{"compound": "barium gadolinium iron oxide Ba₃GdFe₂O₉", "space_group": "P3m1, No. 156", "method": "r2SCAN+U", "nearest neighbours (Fe–O) [Å]": 1.82, "nearest neighbours (Gd–O) [Å]": 2.17, "nearest neighbours (Ba–O) [Å]": 2.77}
{"compound": "Ti-Rh-Pt compound Ti₂RhPt", "space_group": "P4/mmm, No. 123", "method": "r²SCAN", "plasma frequency [eV]": 4.88, "rms Fermi velocity [×10⁵ m/s]": 4.37, "resistivity times mean free path [×10⁻¹⁶ Ω m²]": 10.1, "lowest plasma frequency [eV]": 4.85, "highest plasma frequency [eV]": 4.95, "resistivity times mean free path along best axis [×10⁻¹⁶ Ω m²]": 9.78}